First-principles data

| formula | symmetry | functional | result |
|---|---|---|---|
| MgS | P63mc | r²SCAN+D3(BJ)-ATM | unit cell volume 179.3 Å³; number of atoms in the cell 8 |
| Sc6SiGe2Se3 | C2/m | PBEsol | unit-cell volume 479.0 Å³; number of formula units Z 2 |
| BaBiPO6 | P312 | r²SCAN | unit-cell volume (9 atoms) 131.7 Å³; volume per atom 14.63 Å³ |
| SnSi4O9 | C2 | MACE-MPA-0 (machine-learned potential) | unit-cell volume (28 atoms) 321.4 Å³; volume per atom 11.48 Å³ |